DFT results

## ordered Zr$_{0.5}$Ti$_{0.5}$Ge (P-6m2, no. 187)
PET-OMat-S (machine-learned potential) results
conventional cell volume: 76.51 Å³
number of atoms in the cell: 4

## Ga3AlP3Sb (R3m)
MACE-MPA-0 (machine-learned potential) results
conventional cell volume (hexagonal axes): 546.2 Å³
number of formula units Z: 3
volume per atom: 22.76 Å³

## Ru3S5F2 (P21)
r2SCAN+rVV10 results
conventional cell volume (40 atoms): 584.0 Å³

## Mg5ZnS6 (C2/m)
DFT-PBEsol results
conventional cell volume (24 atoms): 410.7 Å³

## clausthalite (PbSe)
DFT-PBEsol results
conventional cell volume (8 atoms): 226.9 Å³
volume per atom: 28.36 Å³

## Ba$_2$AgCuAl$_6$ (R-3m, no. 166)
DFT-HSE06 results
conventional cell volume (hexagonal axes, 30 atoms): 713.9 Å³
volume per atom: 23.80 Å³

## MnP-type PtGe
DFT-r2SCAN results
conventional cell volume (8 atoms): 131.4 Å³

## PdTe$_2$Br$_6$ (P-1, no. 2)
rVV10 results
conventional cell volume: 299.1 Å³
number of atoms in the cell: 9

## LaYCrO$_6$ (P4/nmm, no. 129)
DFT-r2SCAN results
conventional cell volume: 290.9 Å³
number of formula units Z: 2

## Cd2Ru2O7 (Fd-3m)
DFT-r2SCAN results
conventional cell volume: 1041 Å³
number of atoms in the cell: 88

## InAlP$_2$ (I-42d, no. 122)
SCAN results
conventional cell volume: 364.0 Å³
number of formula units Z: 4
volume per atom: 22.75 Å³

## Y$_2$(CN$_2$)NBr (Cmmm, no. 65)
DFT-r2SCAN results
conventional cell volume: 451.4 Å³
number of atoms in the cell: 28

## Lu$_3$Si$_3$C$_2$H (P-62m, no. 189)
DFT-r2SCAN results
conventional cell volume (9 atoms): 124.6 Å³

## BaScAgSe$_3$ (P2$_1$/m, no. 11)
PET-OMat-S (machine-learned potential) results
conventional cell volume (Z = 2): 318.3 Å³
volume per atom: 26.53 Å³

## stillwellite-type SrBPO5 (P3221)
MACE-MPA-0 (machine-learned potential) results
conventional cell volume: 288.0 Å³
number of formula units Z: 3
volume per atom: 12.00 Å³

## Ca$_4$TiO$_5$ (R-3, no. 148)
r2SCAN+U results
conventional cell volume (hexagonal axes): 2390 Å³
number of formula units Z: 18

## PdAuIn$_2$ (Fm-3m, no. 225)
PET-OMAD-S (machine-learned potential) results
conventional cell volume (16 atoms): 292.5 Å³
volume per atom: 18.28 Å³

## RhBe (Pm-3m)
DFT-r2SCAN results
conventional cell volume: 21.12 Å³
number of formula units Z: 1
volume per atom: 10.56 Å³

## AgInS$_2$ (P-4m2, no. 115)
DFT-HSE06 results
conventional cell volume (Z = 1): 98.96 Å³

## AgBiS$_2$ (R-3m, no. 166)
r2SCAN+D4 results
conventional cell volume (hexagonal axes, Z = 3): 263.0 Å³
volume per atom: 21.92 Å³

## CuCd$_2$GaSe$_4$ (I-42m, no. 121)
DFT-r2SCAN results
conventional cell volume (Z = 2): 402.6 Å³

## BaPdSb$_2$ (Cmcm, no. 63)
DFT-PBEsol results
conventional cell volume (Z = 4): 438.5 Å³

## Sr$_3$GeS$_4$ (Pmmm, no. 47)
r2SCAN+rVV10 results
conventional cell volume: 204.3 Å³
number of atoms in the cell: 8

## Mn2Ni4CdGa (R-3m)
MACE-MPA-0 (machine-learned potential) results
conventional cell volume (hexagonal axes, Z = 3): 314.3 Å³
volume per atom: 13.10 Å³

## Lu2Se3 (R-3c)
DFT-PBEsol results
conventional cell volume (hexagonal axes): 789.5 Å³
number of atoms in the cell: 30

## Fe$_2$Mo$_3$O$_8$ (P6$_3$mc, no. 186)
optB86b-vdW results
conventional cell volume: 285.2 Å³
number of atoms in the cell: 26

## OsTc$_3$N$_2$ (P3m1, no. 156)
DFT-r2SCAN results
conventional cell volume: 66.96 Å³
number of formula units Z: 1

## Nb$_6$CrGa (Pm-3, no. 200)
DFT-r2SCAN results
conventional cell volume: 137.2 Å³
number of atoms in the cell: 8
volume per atom: 17.15 Å³

## Ba4CoNi3Ga8 (Cm)
DFT-HSE06 results
conventional cell volume (Z = 2): 701.3 Å³
volume per atom: 21.92 Å³

## LaYO$_3$ (Imma, no. 74)
r2SCAN-L results
conventional cell volume: 308.4 Å³
number of atoms in the cell: 20

## MgZrPtAg (F-43m)
EAM (force field) results
conventional cell volume (Z = 4): 298.3 Å³

## Au$_3$Ge (Pm-3m, no. 221)
DFT-HSE06 results
conventional cell volume: 71.28 Å³
number of atoms in the cell: 4